crystal & symmetry & system & functional & result \\
\hline
Na3AlAs2 & No. 72 & - & DFT (r2SCAN) & occupation n_3p per Al atom 1.9; occupation n_4s per As atom 1.6; occupied As 4s band center relative to the valence band maximum -9.73 eV; occupation n_4p per As atom 4.4; occupied As 4p band center relative to the valence band maximum -1.56 eV \\
CaCu2AgAl2 & No. 65 & - & DFT (r2SCAN) & ε″ (interband, 3 eV) 8.7; ε″ (interband, 5 eV) 6.1 \\
orthorhombic BaSi2(001) surface & - & Ba termination above 2 Si, from the bulk band edges & hybrid DFT (HSE06) & surface ionization energy 3.22 eV \\
CoTcCl6 & No. 12 & - & r2SCAN+U+rVV10 shifted to the HSE06 gap & RI at 589 nm (vibration direction 43° from a) 2.07; real part of the refractive index at 589 nm with the electric field 43° off the b axis 2.07; principal refractive index at 589 nm (axis nearly normal to the ab plane) 2.24 \\
ScTa5Ru6 & No. 65 & - & DFT (r2SCAN) & mean net atomic charge of Sc from Bader analysis 1.54 e; mean net atomic charge of Ta from Bader analysis 1.18 e; mean net atomic charge of Ru from Bader analysis -1.24 e \\
MgPt4Ag & No. 216 & - & hybrid DFT (HSE06) & atomic volume 17.1 Å³ per atom \\
MgCd2HgS4 & No. 121 & under uniaxial strain of +1.6% in the [100] direction & DFT (r2SCAN) & hole conductivity effective mass (directional harmonic mean) 0.475 m₀; optical transition energy (median) 6.083 eV; strain energy per atom 0.521 meV per atom; uniaxial stress (tension positive) 0.457 GPa \\
GeRuO3 & No. 148 & - & DFT (r2SCAN) & formation enthalpy -1.09 eV atom⁻¹ \\
Cs2Cd(SeO3)2 & No. 166 & - & r2SCAN shifted to the HSE06 gap & lowest photon energy with direct absorption coefficient α_dir ≥ 1 μm⁻¹ 5.76 eV; theoretical energy difference ΔE (absorption onset minus band gap) 0.44 eV; lowest photon energy with direct absorption coefficient α_dir ≥ 10 μm⁻¹ 5.85 eV; direct optical absorption coefficient α at λ = 589 nm 0.00 per μm; maximum theoretical PV efficiency for a 0.5-micrometer-thick absorber (direct absorption only) 0.0 % \\
ScGeTaO6 & P42nm & Hf substituting for Sc, 1 in 4 & SevenNet-l3i5 (machine-learned potential) & ΔE_sub 0.27 eV \\
CaAuSb & No. 160 & - & r2SCAN+rVV10 & D(EF) 0.17 per eV per atom \\
BaAgAuSiTe4 & No. 5 & p-type carriers & HSE06+SOC & maximum S²σ/τ at 300 K 3.3 ×10¹⁰ W/(m K² s); maximum S²σ/τ at 600 K 8.6 ×10¹⁰ W/(m K² s); maximum S²σ/τ at 900 K 14 ×10¹⁰ W/(m K² s) \\
Ba2GaBiP & No. 11 & - & r2SCAN+rVV10 & color coordinate L* 62; a* 1; CIE 1976 b* coordinate -7; C* (CIELAB color) 7 \\
Ti7Bi & No. 139 & (110) in-plane biaxial strain of +3%, no out-of-plane cell relaxation & MACE-MPA-0 (machine-learned potential) & strain energy per atom 24.95 meV per atom; average in-plane normal stress (+ tensile, − compressive) 6.812 GPa \\
Li2BeSiO4 & C2221 & - & DFT (r2SCAN) & splitting of the top two valence bands 0.53 eV \\
Sr2GaGeP & P21/m & - & r2SCAN+rVV10 & electron effective mass 0.48 m₀ \\